DFT results

Formula; Case; Theory; Remark; Emission width at 300 K (hole capture at charge 0) [eV]
monoclinic RbTaO₃; F-on-O substitution (F_O), site multiplicity 4, Wyckoff letter i, coordinates 0.33, 0, 0.91; r2SCAN with HSE06 band edges; further charges may be stable; 0.71
scheelite-type ZrSiO₄; P-on-Si substitution (P_Si); r2SCAN with HSE06 band edges; further charges may be stable; 0.65